First-principles data

Rb2O6IBr (R3m) / LDA / average high-frequency dielectric constant 3.882 / isotropically averaged refractive index n(λ → ∞) 1.970 / optical anisotropy Δn (ne − no) -0.164